Q: What does r2SCAN meta-GGA give for orthorhombic ScYSe3 (Pnma) (absolute temperature 600 K)?
A: The κL is 0.98 W/mK, the lattice thermal conductivity κ_pure of isotopically pure material is 0.99 W/mK, the lattice thermal conductivity at a grain size of 100 nm is 0.89 W/mK, the lattice thermal diffusivity αL is 0.59 mm²/s, the constant-volume heat capacity is 1.68 MJ/(m³ K) and the heat-capacity-weighted anharmonic linewidth-to-frequency ratio in percent is 5.4.

Q: What does r2SCAN meta-GGA give for hexagonal gallium sesquisulfide (P61) (absolute temperature 600 K)?
A: The κ_lat (a axis) is 2.9 W/mK, the κph ∥ b is 2.9 W/mK and the lattice thermal conductivity along the c axis is 3.1 W/mK.

Task: estimate the r2SCAN meta-GGA result for orthorhombic Lu2BaO4 (Cmcm) (absolute temperature 300 K).
Answer: κL 7.5 W/mK, lattice thermal conductivity κ_pure of isotopically pure material 7.5 W/mK, lattice thermal conductivity at a grain size of 100 nm 5.2 W/mK, lattice thermal diffusivity αL 3.2 mm²/s, constant-volume heat capacity 2.35 MJ/(m³ K) and heat-capacity-weighted anharmonic linewidth-to-frequency ratio in percent 2.3

Task: estimate the r2SCAN meta-GGA result for orthorhombic ScCeS3 (Pnma) (absolute temperature 300 K).
Answer: κ_lat (a axis) 2.6 W/mK, κph ∥ b 2.2 W/mK and lattice thermal conductivity along the c axis 2.0 W/mK

Q: What does r²SCAN+U give for triclinic MoInMg2O6 (P1) (absolute temperature 600 K)?
A: The κ_lat (a axis) is 3.3 W/mK, the κph ∥ b is 3.3 W/mK and the lattice thermal conductivity along the c axis is 3.3 W/mK.

Q: What does r2SCAN meta-GGA give for monoclinic AuGeAs (C2) (absolute temperature 600 K)?
A: The κ_lat (a axis) is 6.8 W/mK, the κph ∥ b is 11 W/mK and the lattice thermal conductivity along the c axis is 11 W/mK.

Task: estimate the r2SCAN meta-GGA result for hexagonal Rh2MgBa3O9 (P63/mmc) (absolute temperature 600 K).
Answer: κ_lat (a axis) 1.9 W/mK, κph ∥ b 1.9 W/mK and lattice thermal conductivity along the c axis 2.0 W/mK

Task: estimate the r2SCAN meta-GGA result for orthorhombic ScGd3O6 (Cmc21) (absolute temperature 300 K).
Answer: κL 4.0 W/mK, lattice thermal conductivity κ_pure of isotopically pure material 4.0 W/mK, lattice thermal conductivity at a grain size of 100 nm 2.5 W/mK, lattice thermal diffusivity αL 1.7 mm²/s, constant-volume heat capacity 2.40 MJ/(m³ K) and heat-capacity-weighted anharmonic linewidth-to-frequency ratio in percent 2.5

Q: What does r²SCAN+rVV10 give for orthorhombic SiAs2 (Pbam) (at 300 K)?
A: The κ_lat (a axis) is 5.4 W/mK, the κph ∥ b is 1.8 W/mK and the lattice thermal conductivity along the c axis is 43 W/mK.

Q: What does r2SCAN meta-GGA give for MnPF (P-1) (at 300 K)?
A: The κ_lat (a axis) is 5.9 W/mK, the κph ∥ b is 3.9 W/mK and the lattice thermal conductivity along the c axis is 4.6 W/mK.

Task: estimate the r2SCAN meta-GGA result for CaRh2O4 (Fd-3m) (at 300 K).
Answer: κL 20 W/mK, lattice thermal conductivity κ_pure of isotopically pure material 21 W/mK, lattice thermal conductivity at a grain size of 100 nm 11 W/mK, lattice thermal diffusivity αL 8.1 mm²/s, constant-volume heat capacity 2.51 MJ/(m³ K) and heat-capacity-weighted anharmonic linewidth-to-frequency ratio in percent 0.77

Q: What does r2SCAN meta-GGA give for rhombohedral potassium hexahydroxostannate (R-3) (absolute temperature 300 K)?
A: The κL is 2.5 W/mK, the lattice thermal conductivity κ_pure of isotopically pure material is 2.5 W/mK, the lattice thermal conductivity at a grain size of 100 nm is 2.1 W/mK, the lattice thermal diffusivity αL is 1.1 mm²/s and the constant-volume heat capacity is 2.33 MJ/(m³ K).

Task: estimate the r2SCAN meta-GGA result for KGaPH (P3m1) (at 300 K).
Answer: κL 4.7 W/mK, lattice thermal conductivity κ_pure of isotopically pure material 4.8 W/mK, lattice thermal conductivity at a grain size of 100 nm 3.7 W/mK, lattice thermal diffusivity αL 3.0 mm²/s, constant-volume heat capacity 1.57 MJ/(m³ K) and heat-capacity-weighted anharmonic linewidth-to-frequency ratio in percent 2.0

Q: What does r²SCAN+rVV10 give for orthorhombic RbAs (P212121) (absolute temperature 300 K)?
A: The κ_lat (a axis) is 0.82 W/mK, the κph ∥ b is 0.43 W/mK and the lattice thermal conductivity along the c axis is 0.46 W/mK.

Q: What does r²SCAN+rVV10 give for tetragonal GaInMgSe4 (I-4) (absolute temperature 600 K)?
A: The κL is 2.5 W/mK, the lattice thermal conductivity κ_pure of isotopically pure material is 2.5 W/mK, the lattice thermal conductivity at a grain size of 100 nm is 1.7 W/mK, the lattice thermal diffusivity αL is 1.6 mm²/s, the constant-volume heat capacity is 1.55 MJ/(m³ K) and the heat-capacity-weighted anharmonic linewidth-to-frequency ratio in percent is 2.3.

Q: What does r²SCAN+U give for tetragonal MnZnMg2O4 (I-42m) (absolute temperature 600 K)?
A: The κ_lat (a axis) is 18 W/mK, the κph ∥ b is 18 W/mK and the lattice thermal conductivity along the c axis is 13 W/mK.

Task: estimate the r2SCAN meta-GGA result for monoclinic SrTiP2O8 (C2/c) (absolute temperature 300 K).
Answer: κL 2.6 W/mK, lattice thermal conductivity κ_pure of isotopically pure material 2.7 W/mK, lattice thermal conductivity at a grain size of 100 nm 2.2 W/mK, lattice thermal diffusivity αL 1.3 mm²/s, constant-volume heat capacity 2.11 MJ/(m³ K) and heat-capacity-weighted anharmonic linewidth-to-frequency ratio in percent 2.4

Task: estimate the r²SCAN+rVV10 result for trigonal Gd2GeCl2 (P-3m1) (absolute temperature 600 K).
Answer: κ_lat (a axis) 3.9 W/mK, κph ∥ b 3.9 W/mK and lattice thermal conductivity along the c axis 0.49 W/mK

Task: estimate the r2SCAN meta-GGA result for orthorhombic ZnTm2BaO5 (Pnma) (absolute temperature 300 K).
Answer: κL 4.6 W/mK, lattice thermal conductivity κ_pure of isotopically pure material 4.6 W/mK, lattice thermal conductivity at a grain size of 100 nm 3.1 W/mK, lattice thermal diffusivity αL 1.7 mm²/s, constant-volume heat capacity 2.61 MJ/(m³ K) and heat-capacity-weighted anharmonic linewidth-to-frequency ratio in percent 2.8

Q: What does r2SCAN meta-GGA give for monoclinic Cr3KS5 (C2/m) (absolute temperature 600 K)?
A: The κL is 2.8 W/mK, the lattice thermal conductivity κ_pure of isotopically pure material is 2.8 W/mK, the lattice thermal conductivity at a grain size of 100 nm is 2.3 W/mK, the lattice thermal diffusivity αL is 1.3 mm²/s, the constant-volume heat capacity is 2.09 MJ/(m³ K) and the heat-capacity-weighted anharmonic linewidth-to-frequency ratio in percent is 2.3.

Task: estimate the r²SCAN+rVV10 result for triclinic MgBi2F12 (P-1) (absolute temperature 300 K).
Answer: κL 1.6 W/mK, lattice thermal conductivity κ_pure of isotopically pure material 1.6 W/mK, lattice thermal conductivity at a grain size of 100 nm 1.3 W/mK, lattice thermal diffusivity αL 0.61 mm²/s, constant-volume heat capacity 2.61 MJ/(m³ K) and heat-capacity-weighted anharmonic linewidth-to-frequency ratio in percent 3.7

Q: What does r²SCAN+U+rVV10 give for triclinic vanadium trichloride (P-1) (absolute temperature 600 K)?
A: The κL is 2.1 W/mK, the lattice thermal conductivity κ_pure of isotopically pure material is 2.1 W/mK, the lattice thermal conductivity at a grain size of 100 nm is 1.7 W/mK, the lattice thermal diffusivity αL is 1.2 mm²/s, the constant-volume heat capacity is 1.75 MJ/(m³ K) and the heat-capacity-weighted anharmonic linewidth-to-frequency ratio in percent is 4.6.

Task: estimate the r²SCAN+U result for trigonal PtCoF6 (P-31c) (absolute temperature 600 K).
Answer: κ_lat (a axis) 2.8 W/mK, κph ∥ b 2.8 W/mK and lattice thermal conductivity along the c axis 3.8 W/mK

Q: What does r2SCAN meta-GGA give for monoclinic PdNa2P2O7 (C2/c) (absolute temperature 600 K)?
A: The κL is 1.2 W/mK, the lattice thermal conductivity κ_pure of isotopically pure material is 1.2 W/mK, the lattice thermal conductivity at a grain size of 100 nm is 1.2 W/mK, the lattice thermal diffusivity αL is 0.44 mm²/s, the constant-volume heat capacity is 2.80 MJ/(m³ K) and the heat-capacity-weighted anharmonic linewidth-to-frequency ratio in percent is 6.8.